According to r2SCAN, Tc3P (I-42m) has a phosphorus electric field gradient (V_zz) of 3.61 ×10²¹ V/m² and a P quadrupolar asymmetry parameter η_Q of 0.91.
At the r2SCAN level, Li3HoSb2 (P-3m1) shows an antimony electric field gradient (V_zz) of 0.53 ×10²¹ V/m², a Sb quadrupolar asymmetry parameter η_Q of 0.00, a magnitude of C_Q(Sb) of 6.98 MHz and a highest zero-field quadrupole resonance frequency of the Sb nuclei of 2.09 MHz.
At the r2SCAN level, La2Ag4Ga3Sn (P-4m2) shows a lanthanum electric field gradient (V_zz) of 4.98 ×10²¹ V/m², a La quadrupolar asymmetry parameter η_Q of 0.35, a magnitude of C_Q(La) of 24.8 MHz, a highest zero-field quadrupole resonance frequency of the La nuclei of 5.25 MHz, a tin electric field gradient (V_zz) of -14.3 ×10²¹ V/m² and a Sn quadrupolar asymmetry parameter η_Q of 0.00.
According to r2SCAN, Mg2AgIn (P4/mmm) has an indium electric field gradient (V_zz) of -1.87 ×10²¹ V/m², an In quadrupolar asymmetry parameter η_Q of 0.00, a magnitude of C_Q(In) of 34.8 MHz and a highest zero-field quadrupole resonance frequency of the In nuclei of 5.80 MHz.
At the r²SCAN+rVV10 level, NaCl5 (Cm) shows a sodium electric field gradient (V_zz) of 1.02 ×10²¹ V/m², a Na quadrupolar asymmetry parameter η_Q of 0.96, a magnitude of C_Q(Na) of 2.58 MHz and a highest zero-field quadrupole resonance frequency of the Na nuclei of 1.47 MHz.
According to r2SCAN, CuInTiS3 (Cmcm) has a copper electric field gradient (V_zz) of 0.25 ×10²¹ V/m², a Cu quadrupolar asymmetry parameter η_Q of 0.63, a magnitude of C_Q(Cu) of 1.33 MHz, a highest zero-field quadrupole resonance frequency of the Cu nuclei of 0.706 MHz, an indium electric field gradient (V_zz) of -2.52 ×10²¹ V/m² and an In quadrupolar asymmetry parameter η_Q of 0.04.
According to r2SCAN, RbPtF6 (P-1) has a rubidium electric field gradient (V_zz) of -2.28 ×10²¹ V/m², a Rb quadrupolar asymmetry parameter η_Q of 0.75, a magnitude of C_Q(Rb) of 7.37 MHz and a highest zero-field quadrupole resonance frequency of the Rb nuclei of 4.01 MHz.
According to r²SCAN+rVV10, CsPbIBr2 (P4/mbm) has an iodine electric field gradient (V_zz) of 29.2 ×10²¹ V/m², an I quadrupolar asymmetry parameter η_Q of 0.00, a magnitude of C_Q(I) of 486 MHz, a highest zero-field quadrupole resonance frequency of the I nuclei of 146 MHz, a bromine electric field gradient (V_zz) of 18.6 ×10²¹ V/m² and a Br quadrupolar asymmetry parameter η_Q of 0.08.
According to r2SCAN, Ba4PdO (C2/c) has an oxygen electric field gradient (V_zz) of 2.16 ×10²¹ V/m², an O quadrupolar asymmetry parameter η_Q of 0.72, a magnitude of C_Q(O) of 1.34 MHz and a highest zero-field quadrupole resonance frequency of the O nuclei of 0.370 MHz.
At the r2SCAN level, Y3ZnGa3Ge2 (P-62m) shows an yttrium electric field gradient (V_zz) of 3.47 ×10²¹ V/m², an Y quadrupolar asymmetry parameter η_Q of 0.39, a zinc electric field gradient (V_zz) of -2.09 ×10²¹ V/m², a Zn quadrupolar asymmetry parameter η_Q of 0.00, a magnitude of C_Q(Zn) of 6.17 MHz and a highest zero-field quadrupole resonance frequency of the Zn nuclei of 1.85 MHz.
According to r2SCAN, Y3Ir2AuIn3 (P-62m) has an yttrium electric field gradient (V_zz) of 5.42 ×10²¹ V/m², an Y quadrupolar asymmetry parameter η_Q of 0.65, an indium electric field gradient (V_zz) of -7.77 ×10²¹ V/m², an In quadrupolar asymmetry parameter η_Q of 0.99, a magnitude of C_Q(In) of 145 MHz and a highest zero-field quadrupole resonance frequency of the In nuclei of 22.1 MHz.
At the r2SCAN level, La5Mg4Al (P4/mmm) shows an aluminum electric field gradient (V_zz) of -1.26 ×10²¹ V/m², an Al quadrupolar asymmetry parameter η_Q of 0.00, a magnitude of C_Q(Al) of 4.45 MHz and a highest zero-field quadrupole resonance frequency of the Al nuclei of 1.34 MHz.